Simulation summary

When orthorhombic ruthenium silicide (Ru₂Si) [Pnma, orthorhombic] is calculated with r2SCAN, the net moment is 0.00 μB/formula unit.